1. In₂Rh₃Mg₃ (Pmmm, No. 47): r²SCAN modulus of rigidity (G) 50.9 GPa, Young's modulus 132 GPa, Poisson ratio (ν) 0.30, density ρ 7.59 g/cm3, K 110 GPa, AU 2.1
2. Sn₂MgCaSb₄ (R-3m, No. 166): r2SCAN+rVV10 modulus of rigidity (G) 17 GPa, Young's modulus 46 GPa
3. Cu2IrO5 (C2/c): r²SCAN modulus of rigidity (G) 59 GPa, Young's modulus 157 GPa
4. CaCu2Al (Pna21): GGA-PBEsol modulus of rigidity (G) 39 GPa, Young's modulus 101 GPa
5. BaSrSi (P4/nmm): r²SCAN modulus of rigidity (G) 13.2 GPa, Young's modulus 33.9 GPa, Poisson ratio (ν) 0.29, density ρ 3.76 g/cm3, K 26.0 GPa, AU 1.0
6. HgAuCs₂ (Amm2, No. 38): r²SCAN modulus of rigidity (G) 6 GPa, Young's modulus 14 GPa
7. HfIn₃Y₃Se₈ (R-3m, No. 166): r2SCAN+rVV10 modulus of rigidity (G) 25.0 GPa, Young's modulus 61.2 GPa, Poisson ratio (ν) 0.23, density ρ 5.47 g/cm3, K 36.9 GPa, AU 0.53
8. Mg₂P₂O₆·10H₂O (P-1, No. 2): r2SCAN+rVV10 modulus of rigidity (G) 18 GPa, Young's modulus 47 GPa